* LaFe₂Ga (#51): r2SCAN meta-GGA unit-cell volume 150.7 Å³, number of formula units Z 2
* NaCa₈SmTi₁₀Si₁₀O₅₀ (#1): r2SCAN meta-GGA volume of the unit cell (80 atoms) 921.6 Å³
* Nb₈Pd (#69): r2SCAN+SOC cell volume V (36 atoms) 634.4 Å³, volume per atom 17.62 Å³
* SrSiP (#129): HSE06 hybrid DFT cell volume 152.0 Å³, number of formula units Z 2
* Bi2Al4O9 (Pbam): PET-OMAD-S (machine-learned potential) unit cell volume (30 atoms) 357.6 Å³
* cubic cesium silver indium bromide: AM05 cell volume V 1326 Å³, number of atoms in the cell 40
* B1 indium nitride: DFT (PBE) conventional cell volume (Z = 4) 103.7 Å³
* RuRh₃Co₂ (#156): r2SCAN meta-GGA unit-cell volume 77.86 Å³, number of atoms in the cell 6